{"formula": "SnCaB₂S₆", "sg": "R3̄", "xc": "r2SCAN", "isochoric specific heat at 298 K [J/(g K)]": 0.543}
{"formula": "GaScSr₂S₅", "sg": "Cmc2₁", "xc": "r2SCAN", "isochoric specific heat at 298 K [J/(g K)]": 0.457}
{"formula": "Cu₂SiS₃", "sg": "Cmc2₁", "xc": "r2SCAN", "isochoric specific heat at 298 K [J/(g K)]": 0.518}
{"formula": "sodium manganese orthosilicate", "sg": "Pc", "xc": "r2SCAN+U", "isochoric specific heat at 298 K [J/(g K)]": 0.770}
{"formula": "magnesium telluride", "sg": "P4₂/mnm", "xc": "r2SCAN+rVV10", "isochoric specific heat at 298 K [J/(g K)]": 0.308}
{"formula": "SrNi₃C₄O₁₂", "sg": "R32", "xc": "r2SCAN+U", "isochoric specific heat at 298 K [J/(g K)]": 0.616}
{"formula": "YInSe3", "sg": "P3m1", "xc": "r2SCAN+rVV10", "isochoric specific heat at 298 K [J/(g K)]": 0.271}
{"formula": "SrCuTeO6", "sg": "P312", "xc": "r2SCAN", "isochoric specific heat at 298 K [J/(g K)]": 0.451}
{"formula": "Bi₂Ca₂Se₅", "sg": "P3̄m1", "xc": "r2SCAN+rVV10", "isochoric specific heat at 298 K [J/(g K)]": 0.243}
{"formula": "Te₂Se", "sg": "R3m", "xc": "r2SCAN+rVV10", "isochoric specific heat at 298 K [J/(g K)]": 0.219}
{"formula": "MnTi2O5", "sg": "Cmcm", "xc": "r2SCAN+U", "isochoric specific heat at 298 K [J/(g K)]": 0.655}
{"formula": "Sr2CaTe3", "sg": "Immm", "xc": "r2SCAN+rVV10", "isochoric specific heat at 298 K [J/(g K)]": 0.244}